DFT results

| Formula | Symmetry | Method | Unit cell volume (12 atoms) [Å³] |
|---|---|---|---|
| TiAuTl | F-43m | DFT-r2SCAN | 256.7 |